First-principles data

Zn8FeGa3O9N3 (space group P1), (010) surface; r2SCAN (remark: on the FeGaON side of (010), O next to Ga, H to N); ΔE‡_diss(H$_{2}$O*, r²SCAN) 0.04 eV; energy of the H$_{2}$O dissociation transition state with the r2SCAN functional -0.96 eV; dissociative chemisorption energy of H$_{2}$O with fragments on neighbouring sites at the r²SCAN level -1.43 eV